Computed values

Within r2SCAN, La2MoO6 (space group I-42m) is found to have a D_calc of 5.23 g cm⁻³ and an energy of cohesion of 6.49 eV atom⁻¹.
LiF (lithium fluoride) (space group No. 225) (+2% (111) biaxial strain) was studied in PBEsol, where its lattice constant a equals 4.045 Å, its D_calc equals 2.604 g cm⁻³, its mean nearest-neighbour distance equals 2.023 Å, its smallest first-neighbour distance of fluorine equals 2.023 Å, its maximum first-shell bond length around fluorine equals 2.023 Å and its lattice strain perpendicular to the (111) planes equals -0.857 %. When unstrained LiF (Fm-3m) is measured, a = 4.01 Å. When unstrained LiF (cubic, Fm-3m) is measured, the density is 2.64 g/cm³ (298 K).
Within r²SCAN+rVV10, Na2Tl2SiSe4 (space group No. 18) is found to have a volume of 28.6 Å^3/atom.
SbNS2F6 (space group C2/m) was studied in r²SCAN+D4, where its volume equals 16.4 Å^3/atom.